DFT results

[DFT (r2SCAN)] AgPdIrO6 (silver palladium iridium oxide) in No. 163: energy above the convex hull = 72 meV atom⁻¹, E_coh = 3.92 eV atom⁻¹, total density of states (TDOS) at EF = 0.24 per eV per atom, γ_bare = 5.04 mJ/(mol K²), density = 7.82 g cm⁻³, formation enthalpy with spin-orbit coupling = -0.476 eV atom⁻¹
[DFT (r2SCAN)] CaPt6Al12 intermetallic in No. 166: energy above the convex hull = 102 meV atom⁻¹, E_coh = 5.05 eV atom⁻¹, total density of states (TDOS) at EF = 0.15 per eV per atom, γ_bare = 6.8 mJ/(mol K²), density = 7.89 g cm⁻³, formation enthalpy with spin-orbit coupling = -0.863 eV atom⁻¹
[DFT (r2SCAN)] KTl2Cu2F7 (potassium thallium copper fluoride) in No. 139: energy above the convex hull = 20 meV atom⁻¹, E_coh = 3.67 eV atom⁻¹, total density of states (TDOS) at EF = 0.15 per eV per atom, γ_bare = 4.2 mJ/(mol K²), density = 6.48 g cm⁻³, formation enthalpy with spin-orbit coupling = -2.058 eV atom⁻¹
[DFT (r2SCAN)] WFeP8 in P-31c: energy above the convex hull = 66 meV atom⁻¹, E_coh = 4.23 eV atom⁻¹, total density of states (TDOS) at EF = 0.16 per eV per atom, γ_bare = 3.8 mJ/(mol K²), density = 5.63 g cm⁻³, formation enthalpy with spin-orbit coupling = -0.256 eV atom⁻¹